First-principles data

Task: estimate the HSE06 result for YInSe2 (R-3m).
Answer: cell volume (hexagonal axes, 12 atoms) 343.8 Å³

Q: What does r2SCAN give for La16MnIr15O48 (P-1)?
A: The cell volume is 1016 Å³ and the number of atoms in the cell is 80.

Task: estimate the MACE-MPA-0 (machine-learned potential) result for intermetallic V4Ni3 (P6/mmm).
Answer: cell volume (Z = 1) 85.16 Å³

Task: estimate the r2SCAN+rVV10 result for RbAgThCl6 (rubidium silver thorium chloride) (P-31c).
Answer: cell volume (Z = 2) 601.6 Å³ and volume per atom 33.42 Å³

Task: estimate the r2SCAN result for ordered Mg0.5Cd0.25Zn0.25Te (P-4m2).
Answer: cell volume 262.5 Å³ and number of atoms in the cell 8

Task: estimate the SevenNet-0 (machine-learned potential) result for Co2IrSi6 (cobalt iridium silicide) (I4/mmm).
Answer: cell volume (Z = 2) 248.9 Å³ and volume per atom 13.83 Å³

Task: estimate the TM result for ZrTa2C (C2/m).
Answer: cell volume 128.8 Å³ and number of formula units Z 2

Q: What does PBEsol give for Ti4FeAu (P4/mmm)?
A: The cell volume (Z = 1) is 90.22 Å³.

Q: What does PET-OMat-S (machine-learned potential) give for GaIn5As3Sb3 (Pmm2)?
A: The cell volume (12 atoms) is 382.8 Å³ and the volume per atom is 31.90 Å³.

Q: What does PET-OMAD-S (machine-learned potential) give for Cd2Hg2Zn4SeS7 (Pm)?
A: The cell volume is 358.3 Å³, the number of atoms in the cell is 16 and the volume per atom is 22.39 Å³.

Q: What does r2SCAN give for Li3Al3O2(CN2)4 (P-3m1)?
A: The cell volume is 184.6 Å³ and the number of formula units Z is 1.

Q: What does r2SCAN+rVV10 give for Sc2CS (P6_3/mmc)?
A: The cell volume is 121.9 Å³ and the number of atoms in the cell is 8.

Q: What does PET-MAD-S 1.6 (machine-learned potential) give for Li2In2S3Se (C2)?
A: The cell volume is 378.1 Å³, the number of formula units Z is 2 and the volume per atom is 23.63 Å³.

Task: estimate the r2SCAN+D3(BJ) result for AlTe (C2/m).
Answer: cell volume (Z = 4) 250.7 Å³ and volume per atom 31.34 Å³

Task: estimate the r2SCAN+rVV10 result for BaMn2P2 (barium manganese phosphide) (I4/mmm).
Answer: cell volume (10 atoms) 209.1 Å³ and volume per atom 20.91 Å³

Q: What does r2SCAN+rVV10 give for intermetallic NaSc6Bi3 (P4mm)?
A: The cell volume is 243.1 Å³, the number of atoms in the cell is 10 and the volume per atom is 24.31 Å³.

Q: What does PBEsol give for intermetallic Fe2Co3Pt2Ni (Pmm2)?
A: The cell volume is 95.53 Å³ and the number of atoms in the cell is 8.

Task: estimate the r2SCAN+U result for HgAl2CrF8 (Cmmm).
Answer: cell volume (24 atoms) 360.2 Å³

Q: What does PBEsol give for BaZrO3 (I4/mcm)?
A: The cell volume (Z = 4) is 291.8 Å³.

Q: What does SevenNet-0 (machine-learned potential) give for Ca3Cd2P4 (calcium cadmium phosphide) (C2/m)?
A: The cell volume is 408.7 Å³ and the number of atoms in the cell is 18.

Q: What does PBEsol give for Ca2MgPt2 (Immm)?
A: The cell volume (Z = 2) is 215.2 Å³ and the volume per atom is 21.52 Å³.

Q: What does PET-OMat-S (machine-learned potential) give for CdHgTe2 (P3m1)?
A: The cell volume is 146.8 Å³, the number of atoms in the cell is 4 and the volume per atom is 36.69 Å³.

Q: What does B3LYP give for LaIn7Ga24O48 (lanthanum indium gallium oxide) (Cm)?
A: The cell volume is 1992 Å³, the number of formula units Z is 2 and the volume per atom is 12.45 Å³.

Q: What does PBEsol give for CaGaSi (calcium gallium silicide) (Pmmm)?
A: The cell volume is 125.1 Å³ and the number of atoms in the cell is 6.

Task: estimate the r2SCAN+rVV10 result for ordered Cd0.5Zn0.5O (P3m1).
Answer: cell volume 55.03 Å³ and number of atoms in the cell 4

Task: estimate the HSE06 result for Y13HfGe7Se7 (C2).
Answer: cell volume 2725 Å³ and number of atoms in the cell 112

Task: estimate the PET-MAD-S 1.6 (machine-learned potential) result for Zn4SnSeTe4 (P4mm).
Answer: cell volume (10 atoms) 275.5 Å³

Task: estimate the HSEsol result for intermetallic Pd2Au8InSn (P-1).
Answer: cell volume 205.1 Å³ and number of formula units Z 1

Task: estimate the PBEsol result for YGaIn4N6 (yttrium gallium indium nitride) (P-3m1).
Answer: cell volume 148.2 Å³ and number of formula units Z 1

Q: What does AM05 give for intermetallic ZrNi3 (Pm-3m)?
A: The cell volume (4 atoms) is 50.38 Å³.

Q: What does PBEsol give for Ca3BN3 (P4/mmm)?
A: The cell volume (Z = 1) is 100.3 Å³.

Task: estimate the r2SCAN0 result for SbTeI (C2/m).
Answer: cell volume (12 atoms) 447.5 Å³